First-principles data

Lu$_3$Ta$_{12}$NbO$_{36}$ in Pm by DFT-r2SCAN => shear modulus G 80 GPa, Young's modulus 202 GPa
I4/mmm Ca4P2O(001) on P63mc AlN(10-10) by r2SCAN+rVV10 => ideal work of separation 1.19 J m-2, shortest interatomic distance across the interface 2.30 Å, dipole potential step across the interface -1.10 eV
K$_3$PuBr$_7$ in Cm by r2SCAN+rVV10 => convex hull distance ΔE$_{hull}$ 63 meV/atom, crystal binding energy relative to isolated atoms 3.31 eV/atom, ρ$_{calc}$ 3.95 g/cc, ΔH$_f$ (incl. SOC) -1.790 eV/atom
Pt(111) on Rb$_2$Te(111) by r2SCAN+rVV10 with HSE06 band edges (remark: this method failed a lab check: a barrier's change between two metals on one substrate) => electron barrier height 0.548 eV, hole barrier height 1.97 eV
Y8IrGa2 in C2/m by DFT-r2SCAN => average net Bader charge per Y atom 1.04 e, average net Bader charge per Ir atom -3.42 e, average net Bader charge per Ga atom -2.44 e
LaBiPdS5 in P21 by r2SCAN+rVV10 => calculated direct gap E$_g$^dir 0.81 eV
CaNiAu in Imma by DFT-r2SCAN => imaginary dielectric function ε$_2$ (interband only) at 3 eV 8.1, imaginary dielectric function ε$_2$ (interband only) at 5 eV 3.3
NdCd(100) on Cs$_2$S(100) by r2SCAN+rVV10 with HSE06 band edges (remark: this method failed a lab check: a barrier's change between two metals on one substrate; 4f levels left out) => electron barrier height 0.40 eV, hole barrier height 2.81 eV
La$_4$AgAuN in Cmcm by DFT-r2SCAN => free-carrier plasma energy without interband screening 2.74 eV, lowest unscreened intraband plasma energy over electric-field directions 1.59 eV, lowest bulk plasmon energy 11.02 eV, quasi-static Q$_{LSPR}$ (−ε$_1$/ε$_2$) at 633 nm 0.17, solar-weighted absorptance of an optically thick sample 47 %, fraction of daylight transmitted by a 10-nm-thick film 35 %
Li$_{24}$V$_8$O$_{31}$(O$_2$) in Cm by derived from HSE06, and from the study of self-trapping (r2SCAN, with the carrier's self-interaction removed), with any spin-orbit correction => calculated bandgap with any SOC correction, minus the depth of the hole polaron level 2.23 eV
boron nitride (BN) in F-43m, carbon–oxygen complex (C$_\text{B}$–O$_\text{N}$) by DFT-HSE06 => binding energy E$_b$ for (C$_\text{B}$-O$_\text{N}$) (q = +2) from C$_\text{B}$ (q = +1) + O$_\text{N}$ (q = +1) (energy cost of separating the pair) -1.57 eV, binding energy E$_b$ for (C$_\text{B}$-O$_\text{N}$) (q = +1) from C$_\text{B}$ (q = 0) + O$_\text{N}$ (q = +1) (energy cost of separating the pair) 1.85 eV, binding energy E$_b$ for (C$_\text{B}$-O$_\text{N}$) (q = 0) from C$_\text{B}$ (q = -1) + O$_\text{N}$ (q = +1) (energy cost of separating the pair) 2.72 eV, binding energy E$_b$ for (C$_\text{B}$-O$_\text{N}$) (q = -1) from C$_\text{B}$ (q = -1) + O$_\text{N}$ (q = 0) (energy cost of separating the pair) 2.49 eV
MgGaSb in Pnma by DFT-r2SCAN => size of the Ga NMR quadrupolar coupling C$_Q$ 20.4 MHz, max. NQR freq. (Ga) 10.2 MHz, EFG tensor eigenvalue V$_{zz}$ for Sb -5.58 ×10²¹ V/m², η$_Q$(Sb) 0.33, size of the Sb NMR quadrupolar coupling C$_Q$ 73.2 MHz, max. NQR freq. (Sb) 21.5 MHz
Co$_2$F$_5$ in P-1 by r2SCAN+U => N$_v$ at 300 K 1.7e+21 cm⁻³, ΔE to next VB (same spin) 0.00 eV, depth of the opposite-spin valence-band top below the VBM 0.66 eV
Cd$_3$Te$_2$Se in Cc, substitutional chlorine impurity at the tellurium site (Cl$_\text{Te}$) by a hydrogen-like model (on r2SCAN+rVV10's band mass) (remark: a hydrogen-like estimate) => HSE06 donor ionization energy 0.01 eV, depth of the deepest CTL from the closest band edge (HSE06 hybrid functional) 0.01 eV
monoclinic gallium(III) selenide, substitutional iron impurity at the gallium site (Fe$_\text{Ga}$), Wyck. 4a, frac. coords. 0.03 0.25 0.5, most defect-favoring growth limit by r2SCAN with HSE06 band edges => formation energy at the VBM for charge state +1 0.71 eV, formation energy at the VBM for charge state 0 0.39 eV, formation energy at the VBM for charge state -1 1.46 eV, formation energy at the VBM for charge state -2 3.86 eV
AgMg$_2$InTe$_4$ in I-42m by DFT-r2SCAN => temperature coefficient of the valence band edge at 300 K (fixed lattice) 0.22 meV/K, shift of the valence band top due to zero-point vibrations in a fixed cell 30 meV, VBM renormalization at 300 K without thermal expansion 82 meV
La$_2$Zr$_2$O$_5$S$_2$ in I4/mmm, valence-band holes by HSE06 + SOC => Seebeck coefficient S at T = 900 K and doping concentration 1e+18 cm⁻³ 677 uV/K, Seebeck coefficient S at T = 900 K and doping concentration 1e+19 cm⁻³ 480 uV/K, Seebeck coefficient S at T = 900 K and doping concentration 1e+20 cm⁻³ 288 uV/K, Seebeck coefficient S at T = 900 K and doping concentration 1e+21 cm⁻³ 141 uV/K
In$_{16}$OsNb$_{15}$O$_{48}$ in R3 by r2SCAN+rVV10 => net magnetization 0.0 Bohr magnetons per atom
W4Pt in R-3m by DFT (LDA) => electronic density of states near the Fermi level (within about 0.2 eV) 0.976 states/eV per atom
Ag$_2$PdO$_2$ in Immm by HSE06 + SOC => σ$_{aa}$/τ at zero doping and T = 600 K 0.00023 ×10¹⁸ per Ω m s, σ$_{aa}$/τ at zero doping and T = 900 K 0.013 ×10¹⁸ per Ω m s, undoped conductivity σ along lattice vector b divided by scattering time τ at 600 K 0.00021 ×10¹⁸ per Ω m s, undoped conductivity σ along lattice vector b divided by scattering time τ at 900 K 0.014 ×10¹⁸ per Ω m s, intrinsic electrical conductivity in the c direction divided by the relaxation time at 600 K 8.7e-05 ×10¹⁸ per Ω m s, intrinsic electrical conductivity in the c direction divided by the relaxation time at 900 K 0.0062 ×10¹⁸ per Ω m s
Ca$_4$Ag$_2$Zn in R-3m by DFT-r2SCAN => incompressibility 31 GPa
Li$_5$MgAl$_3$TiF$_{20}$ in Cmm2 by derived from DFT (r2SCAN) => r²SCAN bandgap before the G₀W₀ correction 4.78 eV
InGa$_2$AlAs$_4$ in C2/m by DFT-r2SCAN => lowest Γ-point phonon frequency excluding acoustic modes (imaginary reported as negative) 46.03 cm^-1
MoPt$_2$Si$_3$ on SiGe(001) by r2SCAN with HSE06 band edges (remark: this method failed its lab check) => electron barrier height 0.74 eV, hole barrier height 0.29 eV
Cd2SnGeN4 in Pmn21 by DFT-r2SCAN => κ$_L$ along the highest-κ direction at 300 K (r2SCAN, BTE) 26.88 W m-1 K-1
Rb2LiSb in F-43m by MACE-MPA-0+D3(BJ) (machine-learned potential) => lowest Γ-point phonon frequency excluding acoustic modes (imaginary reported as negative) 77.22 cm^-1
kesterite-type copper magnesium tin selenide by r2SCAN shifted to the HSE06 gap => calculated E$_{onset}$ − E$_g$ 0.03 eV, direct absorption edge (α = 10 μm⁻¹) 1.75 eV, direct absorption coefficient at 589 nm 35 per μm, ideal solar conversion efficiency of a 0.5 micron thick PV cell without phonon-assisted absorption 30.2 %
SrSnS$_3$ in Pnma, substitutional lithium impurity at the strontium site (Li$_\text{Sr}$), in the growth environment that most promotes this defect by r2SCAN with HSE06 band edges (remark: further charges may be stable) => formation energy at the VBM for charge state +1 1.15 eV, formation energy at the VBM for charge state -1 1.77 eV
KBa$_2$BiO$_5$ in Immm, -1.5% (010) biaxial strain by DFT-PBEsol => atomic volume 18 Å³ per atom
HfTi4Al in Cmmm by DFT-r2SCAN => stiffness matrix element C$_{44}$ 65.7 GPa, stiffness matrix element C$_{55}$ 100 GPa, stiffness matrix element C$_{66}$ 65.7 GPa
C$_{32}$H$_{30}$N$_4$O$_4$ in P-1 by r2SCAN+rVV10 shifted to the HSE06 gap => direct absorption edge (α = 1 μm⁻¹) 4.76 eV, calculated E$_{onset}$ − E$_g$ 0.05 eV, direct absorption edge (α = 10 μm⁻¹) 5.12 eV, direct absorption coefficient at 589 nm 0.00 per μm, ideal solar conversion efficiency of a 0.5 micron thick PV cell without phonon-assisted absorption 0.0 %
Zr$_2$Se(010)/Ru(0001) interface by r2SCAN+rVV10 => ideal work of separation 3.81 J m-2, shortest interatomic distance across the interface 2.40 Å, contact potential difference Φ(film) − Φ(substrate) -1.29 eV